orthorhombic MgAg6Cd in Pmm2, spin-orbit: if heavy by r²SCAN -> phonon-limited resistivity at 300 K along the best direction in r2SCAN, with any correction for spin-orbit coupling 3.02 μΩ cm, ratio of the highest to the lowest resistivity by direction in r2SCAN, with any correction for spin-orbit coupling 1.37, phonon-limited resistivity at 77 K by Ziman's formula in r2SCAN, with any correction for spin-orbit coupling 0.71 μΩ cm, rise of the phonon-limited resistivity with temperature at 300 K in r2SCAN, with any correction for spin-orbit coupling 0.348 % per K, Drude lifetime of the electrons at 300 K 21.0 fs, plasma energy in r2SCAN 8.06 eV
Zr3Pd4Si4 in Immm by r²SCAN -> phonon-limited resistivity at 300 K along the best direction in r2SCAN, with any correction for spin-orbit coupling 34.75 μΩ cm